DFT results

When LiLa$_2$CuO$_2$S$_2$ in P$\bar{4}$m2, no. 115 is calculated with r²SCAN+D4, the unit cell volume (Z = 1) is 135.3 Å³.

We ran DFT-PBE on SrCaPt in F$\bar{4}$3m, no. 216 and found that its conventional cell volume is 374.0 Å³ and its number of atoms in the cell is 12.

We ran DFT-HSE06 on In$_2$CoAu$_3$Sn$_3$ in P3m1, no. 156 (remark: not the ground state) and found that its unit-cell volume (Z = 1) is 208.5 Å³.

When BaCa$_2$Br$_6$ in P$\bar{3}$1m, no. 162 is calculated with DFT-PBEsol, the unit-cell volume (Z = 1) is 320.5 Å³.